First-principles data

[PET-MAD] Mg4BaSi3 (P4/mmm), (102) face: transition-state energy for H2 dissociation (MLIP energies and geometries) = 0.42 eV, H2 dissociation final-state energy E_FS (adjacent fragments, ML potential energies and geometries) = 0.17 eV